We ran PBEsol on Hf3Ti3Mo2N8 (space group #10) and found that its volume of the unit cell is 164.2 Å³, its number of formula units Z is 1 and its volume per atom is 10.26 Å³.
We ran HISS on Sr6AsN (space group C2/m) and found that its volume of the conventional unit cell (Z = 2) is 644.4 Å³.
We ran r2SCAN on ordered ZnSn0.5Si0.5N2 (space group #7) and found that its unit cell volume is 188.8 Å³ and its number of atoms in the cell is 16.
We ran PET-OMAD-S (machine-learned potential) on Mg6Pd8SbAs (space group P2/m) and found that its conventional cell volume is 252.5 Å³, its number of formula units Z is 1 and its volume per atom is 15.78 Å³.
We ran r²SCAN+U+rVV10 on Ni2SnO5 (space group #164) and found that its cell volume is 88.08 Å³ and its number of formula units Z is 1.
When zincite (ZnO) is calculated with SevenNet-l3i5 (machine-learned potential), the volume of the conventional unit cell is 49.66 Å³, the number of atoms in the cell is 4 and the volume per atom is 12.42 Å³.
We ran r2SCAN on TlBa2BiO6 (space group #225) and found that its unit cell volume is 636.0 Å³ and its number of formula units Z is 4.
We ran RPBE on In2Al5 (space group #12) and found that its conventional cell volume (14 atoms) is 290.0 Å³.
When Cr4Ga (space group #87) is calculated with r2SCAN, the cell volume is 117.9 Å³ and the number of atoms in the cell is 10.
When La2MnVO6 (space group #148) is calculated with PET-OMat-S (machine-learned potential), the volume of the unit cell (hexagonal axes, 30 atoms) is 383.4 Å³.
We ran AM05 on HfCr3Al2C2 (space group #156) and found that its cell volume V is 96.38 Å³ and its number of formula units Z is 1.
We ran r²SCAN+D3(BJ) on WRh (space group Pmma) and found that its volume of the unit cell (Z = 2) is 57.82 Å³ and its volume per atom is 14.45 Å³.
When C12Cl8N4S2 (space group #12) is calculated with r²SCAN+rVV10, the unit cell volume (52 atoms) is 851.1 Å³.
We ran PBEsol+D3(BJ)+SOC on RbCsMgBrCl3 (space group #107) and found that its cell volume (14 atoms) is 405.2 Å³.
When SnHfSi2O7 (space group #5) is calculated with r2SCAN, the unit cell volume is 278.6 Å³ and the number of formula units Z is 2.
We ran HSE06 on Hf5Hg4Al (space group #123) and found that its unit-cell volume (Z = 1) is 203.4 Å³.
We ran HSE06 on Ca2Pd3Ga (space group #166) and found that its volume of the conventional unit cell (hexagonal axes) is 342.8 Å³ and its number of atoms in the cell is 18.
When SbAsSSe2 (space group #12) is calculated with r²SCAN+rVV10+SOC, the volume of the conventional unit cell (Z = 4) is 487.3 Å³.
We ran MACE-MPA-0 (machine-learned potential) on InGa5As5Sb (space group P3m1) and found that its cell volume V (12 atoms) is 309.3 Å³.
We ran r2SCAN on ZnPtF6 (space group #148) and found that its volume of the unit cell (hexagonal axes, 24 atoms) is 295.0 Å³ and its volume per atom is 12.29 Å³.
When ordered Zr0.5Ti0.5Si2 (space group #38) is calculated with LDA, the cell volume is 178.9 Å³ and the number of atoms in the cell is 12.
When ordered Sn0.125Ge0.75Si0.125 (space group #160) is calculated with GFN1-xTB (tight binding), the unit cell volume (hexagonal axes, 24 atoms) is 600.3 Å³.
We ran r2SCAN on MgRh6P4 (space group #187) and found that its conventional cell volume is 151.1 Å³ and its number of formula units Z is 1.
When Ta4WSSe9 (space group #160) is calculated with r²SCAN+rVV10, the unit cell volume (hexagonal axes, 45 atoms) is 972.0 Å³.